DFT results

VNbBaO6 in P3
functional: r2SCAN
largest longitudinal e: 0.56 C/m²
largest longitudinal d: 9.3 pC/N
largest shear d: 18.3 pC/N
size of hydrostatic d: 3.8 pC/N
largest longitudinal g: 47.4 mV m/N
largest thickness coupling k2: 1.4 %

WMgYNaO6 in P21
functional: r2SCAN
largest longitudinal e: 0.74 C/m²
largest longitudinal d: 3.4 pC/N
largest shear d: 6.7 pC/N
size of hydrostatic d: 3.5 pC/N
largest longitudinal g: 24.2 mV m/N
largest thickness coupling k2: 1.6 %

ordered Mg0.2Cd0.8Se in R3m
functional: r²SCAN+rVV10 and r²SCAN
largest longitudinal e: 0.27 C/m²
largest longitudinal d: 6.0 pC/N
largest shear d: 10.2 pC/N
size of hydrostatic d: 0.1 pC/N
largest longitudinal g: 73.7 mV m/N
largest thickness coupling k2: 1.1 %

CdBeSi2P4 in I-4
functional: r2SCAN
largest longitudinal e: 0.07 C/m²
largest longitudinal d: 0.5 pC/N
largest shear d: 1.4 pC/N
size of hydrostatic d: 0.0 pC/N
largest longitudinal g: 5.3 mV m/N
largest thickness coupling k2: 0.0 %

Sr4LaO(BO3)3 in Cm
functional: r2SCAN
largest longitudinal e: 0.60 C/m²
largest longitudinal d: 7.3 pC/N
largest shear d: 14.0 pC/N
size of hydrostatic d: 2.0 pC/N
largest longitudinal g: 72.0 mV m/N
largest thickness coupling k2: 2.6 %

Au2BaGeS4 in I222
functional: r²SCAN+rVV10 and r²SCAN
largest longitudinal e: 0.08 C/m²
largest shear d: 14.1 pC/N
size of hydrostatic d: 0.0 pC/N
largest thickness coupling k2: 0.2 %
largest shear thickness coupling k2: 1.3 %
largest clamped film e31f: 0.19 C/m²

SrCaAl4O8 in Imm2
functional: r2SCAN
largest longitudinal e: 1.43 C/m²
largest longitudinal d: 11.0 pC/N
largest shear d: 12.1 pC/N
size of hydrostatic d: 5.1 pC/N
largest longitudinal g: 112 mV m/N
largest thickness coupling k2: 12.9 %

Ag2MnSnS4 in I-4
functional: r²SCAN and HSE06
largest longitudinal e: 0.34 C/m²
largest longitudinal d: 8.8 pC/N
largest shear d: 18.2 pC/N
size of hydrostatic d: 0.0 pC/N
largest longitudinal g: 110 mV m/N
largest thickness coupling k2: 1.8 %

SnNiZr half-Heusler
functional: r2SCAN
largest longitudinal e: 0.10 C/m²
largest longitudinal d: 0.7 pC/N
largest shear d: 1.2 pC/N
size of hydrostatic d: 0.0 pC/N
largest longitudinal g: 3.1 mV m/N
largest thickness coupling k2: 0.0 %

Pb2K2O3 in I213
functional: r2SCAN
largest longitudinal e: 0.02 C/m²
largest longitudinal d: 0.6 pC/N
largest shear d: 1.1 pC/N
size of hydrostatic d: 0.0 pC/N
largest longitudinal g: 7.3 mV m/N
largest thickness coupling k2: 0.0 %

NbMnLaBaO6 in P1
functional: r²SCAN+U and HSE06
largest longitudinal e: 1.58 C/m²
largest longitudinal d: 10.7 pC/N
largest shear d: 12.1 pC/N
size of hydrostatic d: 6.4 pC/N
largest longitudinal g: 34.3 mV m/N
largest thickness coupling k2: 4.1 %

Sr3GeO5 in P-43m
functional: r2SCAN
largest longitudinal e: 0.85 C/m²
largest longitudinal d: 8.7 pC/N
largest shear d: 15.2 pC/N
size of hydrostatic d: 0.0 pC/N
largest longitudinal g: 84.0 mV m/N
largest thickness coupling k2: 4.7 %